Task: estimate the N12 result for Zr substituting for W in WCoPt2 (I4/mmm) (1 in 9) (remark: doubtful: it includes the strain energy of another functional's geometry).
Answer: substitution energy -2.42 eV

Task: estimate the SevenNet-0 (machine-learned potential) result for Sb substituting for Se (3-fold site) in Bi2Se3O10 (C2/c) (1 in 6).
Answer: substitution energy -1.05 eV

Task: estimate the r²SCAN+SOC result for Ge incorporated on the Al sublattice (next to 1 Ni and 7 Ru) in rhombohedral Al$_7$NiRu$_6$ (R$\bar{3}$) (sublattice concentration 1/14) (remark: doubtful: it includes the strain energy of another functional's geometry).
Answer: substitution energy 0.58 eV

Task: estimate the MACE-MPA-0 (machine-learned potential) result for O incorporated on the N sublattice in monoclinic La$_3$NTe$_3$ (C2/m) (sublattice concentration 1/4).
Answer: substitution energy -3.18 eV

Task: estimate the r²SCAN+SOC result for Sn substituting for As in Ti4AuAsN2 (P-6m2) (1 in 4).
Answer: substitution energy 1.86 eV

Q: What does DFT (LDA) give for Sb substituting for Bi in Ba4PBiO (I4mm) (1 in 5) (remark: doubtful: it includes the strain energy of another functional's geometry)?
A: The substitution energy is -0.23 eV.

Q: What does DFT (r2SCAN) give for La substituting for Y in MgYSc4 (P4/mmm) (1 in 4)?
A: The substitution energy is 0.04 eV.

Task: estimate the hybrid DFT (HSE06) result for Pd incorporated on the Au sublattice in tetragonal Al$_2$AuZr$_2$ (P4/mbm) (sublattice concentration 1/8) (remark: doubtful: it includes the strain energy of another functional's geometry).
Answer: substitution energy -0.56 eV